formula, space group, theory, remark, result
Mn5O4, Cm, r²SCAN, -, total spin moment per formula unit 5.00 μB
Mg2ThS4, Imma, r²SCAN, -, total magnetic moment per formula unit 0.00 μB
Fe4CoPdNi2, P4/mmm, GGA-PBE, another spin order may be lower, net moment 14.70 μB/formula unit
hexagonal WO3, P6/mmm, r2SCAN+U, -, magnetic moment per formula unit 0.00 μB